DFT results

| formula | space group | functional | G [GPa] | modulus of elasticity in tension [GPa] |
|---|---|---|---|---|
| hexagonal SmCuPb | P63mc | DFT (r2SCAN) | 48 | 119 |